compound	symmetry	case	method	remark	result
SrAgP	P6₃/mmc, no. 194	p-type carriers	r²SCAN + SOC	The undoped crystal's own electrons and holes change the coefficient by 10 μV/K or more up to 10¹⁸ per cm³ at 600 K and up to 10¹⁹ at 900 K, and the second set's often at heavier doping and lower temperature too. Those values hang on the gap, and on giving electrons and holes the same relaxation time. r2SCAN usually makes a gap too narrow. HSE06 gives these bands a gap of 0.89 eV	Seebeck coefficient at 600 K (doping 1e+18 per cm³) 452 μV/K; Seebeck coefficient at 600 K (doping 1e+19 per cm³) 279 μV/K; Seebeck coefficient at 600 K (doping 1e+20 per cm³) 114 μV/K
RbVO2(SeO4)·3H2O	P21	electrons	HSE06 + SOC	-	Seebeck coefficient at 600 K (doping 1e+18 per cm³) -781 μV/K; Seebeck coefficient at 600 K (doping 1e+19 per cm³) -582 μV/K; Seebeck coefficient at 600 K (doping 1e+20 per cm³) -384 μV/K; Seebeck coefficient at 600 K (doping 1e+21 per cm³) -181 μV/K